Cs₂ZrSe₃ (Cmcm) by HSE06, on the structure from r2SCAN → electronic permittivity in HSE06 4.33